Simulation summary

vdW-DF-cx run on LaAlI (#164) finished: cell volume V (Z = 2) = 196.9 Å³
DFT-r2SCAN run on V6FePd (#200) finished: cell volume V (Z = 1) = 105.0 Å³
r²SCANh run on NaReO4 (#2) finished: cell volume V (Z = 6) = 633.2 Å³, volume per atom = 17.59 Å³
PET-OMAD-S (machine-learned potential) run on ordered Sn0.125Si0.875 (#25) finished: cell volume V (8 atoms) = 172.1 Å³
DFT-r2SCAN run on BeCdSnSiP4 (#82) finished: cell volume V = 331.7 Å³, number of atoms in the cell = 16
DFT-r2SCAN run on La2HgBi4 (#115) finished: cell volume V = 226.6 Å³, number of atoms in the cell = 7
DFT-r2SCAN run on AgTlSe2O8 (#12) finished: cell volume V = 361.4 Å³, number of atoms in the cell = 24, volume per atom = 15.06 Å³
DFT-PBEsol run on Si5CGe4 (#44) finished: cell volume V (20 atoms) = 370.3 Å³
DFT (LDA) run on ordered InTe0.5Se0.25S0.25 (#156) finished: cell volume V = 243.0 Å³, number of atoms in the cell = 8, volume per atom = 30.37 Å³
DFT (LDA) run on Ti3W3Al2C4 (P3m1) finished: cell volume V (12 atoms) = 141.8 Å³, volume per atom = 11.82 Å³
DFT-PBE run on Li2NiTiS4 (P2/m) (remark: doubtful) finished: cell volume V (8 atoms) = 128.1 Å³
DFT-r2SCAN run on Ga2BiSbO8 (#71) finished: cell volume V = 270.9 Å³, number of atoms in the cell = 24
DFT-r2SCAN run on MnAl2B (#63) finished: cell volume V = 188.0 Å³, number of atoms in the cell = 16
Stillinger-Weber (force field) run on zinc-blende ZnS finished: cell volume V = 158.0 Å³, number of atoms in the cell = 8
DFT (LDA) run on KBi4O6I (#191) finished: cell volume V (Z = 1) = 285.3 Å³
DFT-r2SCAN run on MgTaO3 (#61) finished: cell volume V = 879.2 Å³, number of atoms in the cell = 80